Calculations on the cesium copper aluminum iodide Cs2CuAlI6 (#225) with GGA-PBE yield a unit cell volume of 1529 Å³ and a number of formula units Z of 4.